Formula  Space group  System  Functional  Remark  Result  measured
Cs4HSeCl  I4mm  -  r²SCAN+rVV10  -  energy above hull 61 meV/atom; cohesive energy 2.61 eV/atom; density 3.90 g/cm³  -
Zr3GaP  Cmcm  -  r2SCAN  -  mean interband ε2 from 800 to 2500 nm 36  -
CaGe2O5  P-1  electrons  r²SCAN + spin-orbit coupling  -  Seebeck coefficient at 600 K (doping 1e+18 per cm³) -452 μV/K; Seebeck coefficient at 600 K (doping 1e+19 per cm³) -259 μV/K; Seebeck coefficient at 600 K (doping 1e+20 per cm³) -97 μV/K  -
Sc6CoAs2  No. 189  -  r2SCAN  -  unscreened plasma energy of free electrons 2.05 eV; least unscreened plasma energy over polarisations 1.39 eV; lowest plasmon 15.71 eV; sunlight absorbed by an opaque piece 52 %; daylight through a 10 nm film 32 %; width of hyperbolic range 0.00 eV  -
SrZnAsO  No. 164  -  r2SCAN  -  bulk over shear modulus 1.99; longitudinal sound speed 4.86 km/s; transverse sound speed 2.66 km/s; mean sound speed 2.97 km/s; Debye temperature 328 K; minimum lattice thermal conductivity 0.78 W/(m K)  -
Ce6Mg23Si  No. 225  -  r2SCAN  -  states at the Fermi level 0.66 per eV per atom  -
ErAs  No. 225  p-type conduction  r²SCAN + spin-orbit coupling  The undoped crystal's own electrons and holes change the coefficient by 10 μV/K or more up to 10²⁰ per cm³ at 300 K, up to 10²¹ at 600 K and up to 10²¹ at 900 K, and the second set's often at heavier doping and lower temperature too. Those values, of which some even have their sign reversed, hang on the overlap, and on giving electrons and holes the same relaxation time. r2SCAN can close a real gap. In the DFT code and without spin-orbit coupling, HSE06 gives these bands no gap  Seebeck coefficient at 300 K (doping 1e+18 per cm³) -7 μV/K; Seebeck coefficient at 300 K (doping 1e+19 per cm³) -7 μV/K; Seebeck coefficient at 300 K (doping 1e+20 per cm³) -6 μV/K; Seebeck coefficient at 300 K (doping 1e+21 per cm³) 10 μV/K  -
CaSiF6  No. 148  -  r2SCAN  -  static dielectric constant 4.6  -
TmCrO3  No. 62  -  r²SCAN+U  -  vibrational free energy (50 K) 69 meV/atom; vibrational free energy (100 K) 67 meV/atom; vibrational free energy (200 K) 59 meV/atom; vibrational free energy (298 K) 44 meV/atom; vibrational free energy (600 K) -38 meV/atom; vibrational free energy (1000 K) -202 meV/atom  -
Ca2LaLu  No. 99  -  r2SCAN  doubtful  phonon-limited resistivity at 300 K 117.2 μΩ cm  -
C8H20AlNO  No. 2  -  r²SCAN+rVV10  -  mean Bader basin volume (N) 10.7 Å³; mean Bader basin volume (H) 7.0 Å³; mean Bader basin volume (Al) 4.7 Å³; mean Bader basin volume (C) 10.3 Å³; mean Bader basin volume (O) 12.9 Å³  -
CoRe2O8·4H2O  P-1  -  r²SCAN+U+rVV10  -  energy above hull 0.0 meV/atom; density 4.16 g/cm³; formation energy with spin-orbit coupling -1.392 eV/atom  Co(ReO4)2(H2O)4 (phase not stated): density = 3.9 g/cm³
RhPd3Sn4  No. 6  -  r2SCAN  -  colour CIELAB (L*) 79; colour CIELAB (a*) 0.00; colour CIELAB (b*) 3; colour CIELAB (C*) 3  -
CaAlB3O7  Cmme  -  HSE06  -  calculated band gap 7.26 eV  -
4H-ZnSe  P63mc  at 300 K  r2SCAN  -  cubic forces at classical thermal displacements percent of harmonic 21; four phonon percent of heat carrying phonons scattering 15; tunnelling percent of conductivity 1  -
ZrAl8C7  No. 166  conduction electrons  r²SCAN + spin-orbit coupling  The undoped crystal's own electrons and holes change the coefficient by 10 μV/K or more up to 10²⁰ per cm³ at 300 K, up to 10²⁰ at 600 K and up to 10²⁰ at 900 K, and the second set's often at heavier doping and lower temperature too. Those values hang on the overlap, and on giving electrons and holes the same relaxation time. r2SCAN can close a real gap. HSE06 gives these bands a gap of 0.30 eV  Seebeck coefficient at 600 K (doping 1e+18 per cm³) -67 μV/K; Seebeck coefficient at 600 K (doping 1e+19 per cm³) -69 μV/K; Seebeck coefficient at 600 K (doping 1e+20 per cm³) -79 μV/K; Seebeck coefficient at 600 K (doping 1e+21 per cm³) -41 μV/K  -